Computed values

orthorhombic CuFeO(PO4) [Pnma] by r2SCAN+U -> EFG Vzz (Cu) -13.8 ×10²¹ V/m², asymmetry parameter of the electric field gradient at Cu 0.29, Cu quadrupolar coupling magnitude 73.5 MHz, Cu NQR frequency ν_NQR (highest line) 37.2 MHz, EFG Vzz (Fe) -3.69 ×10²¹ V/m², asymmetry parameter of the electric field gradient at Fe 0.72
triclinic C30H24N4 [P-1] by r2SCAN+rVV10 -> energy separation between the two highest valence bands 0.73 eV
tetragonal Sc5Ag4Cd [P4/mmm], in the unit cell of Sc5Ag4In by DFT-PBEsol -> N(E) within ~0.2 eV of EF 0.901 states/eV per atom
monoclinic ZrO2 [P2_1/c], La–Y complex (La_Zr–Y_Zr) by PBE0 (remark: the host may rearrange around La_Zr–Y_Zr(+1)) -> E(1+/0) - E_VBM 0.83 eV
orthorhombic Ba3Cu2O5 [Cmcm] by DFT (r2SCAN) -> formation energy per atom -2.1 eV per atom
tetragonal ZnGa2SiP4 [I-42m] by r2SCAN+rVV10 -> shear modulus of elasticity 59 GPa, Young's modulus E 145 GPa
Hf2CoIr [Fm-3m] by DFT (r2SCAN) -> reflectance at a wavelength of 450 nm 40 %, reflectance at a wavelength of 550 nm 53 %, reflectance at a wavelength of 633 nm 54 %, reflectance at a wavelength of 650 nm 53 %
tetragonal Si3CGe2 [I-4m2], uniaxial strain ε = -2.4% along [110] by GFN1-xTB (tight binding) -> lowest zone-center optical phonon frequency (negative if imaginary) 84.19 cm^-1
triclinic Ba2P2O7 [P1] by r2SCAN shifted to the HSE06 gap -> n(589 nm) at 43° from the a axis 1.66, n(589 nm) at 50° from the a axis 1.68, refractive index for 589 nm light polarised at an angle of 20° to the b-axis 1.70
Na3CaMgCr3Si8O24 [P2] by r2SCAN+U -> formation energy per atom -2.9 eV per atom
Na3GaCr2S6 [C2/m] by r2SCAN shifted to the HSE06 gap -> refractive index in the long-wavelength limit 2.53, ion-clamped dielectric constant 6.39, index of refraction n for 589 nm light 2.74, long-wavelength birefringence 0.257, birefringence (λ = 589 nm) 0.363, reciprocal dispersive power 8.0
Cs2ReO2S2 [C2/c] by r2SCAN+rVV10 -> formation energy per atom -1.5 eV per atom
cubic PtInBi [F-43m] by DFT (r2SCAN) -> barycentre of the filled part of the Bi 6s band referenced to the Fermi energy -11.29 eV, per-atom electron population of the occupied Bi(6p) states 3.0, barycentre of the filled part of the Bi 6p band referenced to the Fermi energy -3.92 eV
HfTiAu2 [P4mm], at 7.5 GPa by DFT (r2SCAN) -> ΔV/V0 -4.335 %
Zn2GaO2N [Cmc21], C on O's site by hybrid DFT (HSE06) (remark: further charges may be stable) -> E(4+/2+) - E_VBM 0.70 eV, E_CBM - E(4+/2+) 1.93 eV, E(2+/0) - E_VBM 1.54 eV, E_CBM - E(2+/0) 1.09 eV, E(0/1-) - E_VBM 1.89 eV, E_CBM - E(0/1-) 0.75 eV
monoclinic Mg4ZnCdO6 [C2/m] by WC -> volume 10 Å³ per atom